DFT results

Calculations on Li4OBrI in I4mm with HSE06 hybrid DFT yield a unit-cell volume (14 atoms) of 238.9 Å³.
Calculations on Ca3N2 in R-3c with r2SCANh yield a unit-cell volume (hexagonal axes) of 545.6 Å³, a number of formula units Z of 6 and a volume per atom of 18.19 Å³.
With r2SCAN meta-GGA, we obtain for SrPdP in I4_1md a unit-cell volume (Z = 4) of 260.2 Å³ and a volume per atom of 21.69 Å³.
Calculations on TaMoPt4 in Pmmm with GGA-PBEsol yield a unit-cell volume (6 atoms) of 91.24 Å³.
Calculations on galena (PbS) in Fm-3m with SCAN yield a unit-cell volume (Z = 4) of 210.8 Å³ and a volume per atom of 26.35 Å³.
With optPBE-vdW, we obtain for CrMnSe4 in P2/m a unit-cell volume of 127.4 Å³ and a number of atoms in the cell of 6.
Calculations on CrAl in Pnma with GGA-PBEsol (remark: doubtful) yield a unit-cell volume of 202.2 Å³ and a number of formula units Z of 8.
With r2SCAN meta-GGA, we obtain for HfTi2C3 in Immm a unit-cell volume of 131.6 Å³ and a number of formula units Z of 2.
Calculations on K4SeSO6 in P3m1 with MS0 yield a unit-cell volume of 224.5 Å³ and a number of atoms in the cell of 12.
Calculations on Nb4Mo3WB4 in Cm with GGA-PBEsol yield a unit-cell volume of 303.5 Å³ and a number of formula units Z of 2.
With PET-MAD-S 1.6 (machine-learned potential), we obtain for FeSi-type RuSi in P2_13 a unit-cell volume (8 atoms) of 104.9 Å³.
Calculations on Ti3Pt2Ni in P2_1/m with GGA-PBEsol yield a unit-cell volume of 175.9 Å³ and a number of atoms in the cell of 12.
With GGA-PBEsol, we obtain for Ga4P2AsSb in P3m1 a unit-cell volume of 181.7 Å³ and a number of atoms in the cell of 8.
Calculations on Ti3Mn2Al2B3 in R-3m with GGA-PBE yield a unit-cell volume (hexagonal axes) of 386.1 Å³, a number of formula units Z of 3 and a volume per atom of 12.87 Å³.
With r2SCAN meta-GGA, we obtain for LuInOSe2 in P4/nmm a unit-cell volume (10 atoms) of 207.3 Å³.
With MACE-MPA-0 (machine-learned potential), we obtain for LaRhSi3 in Fmm2 a unit-cell volume of 365.8 Å³ and a number of formula units Z of 4.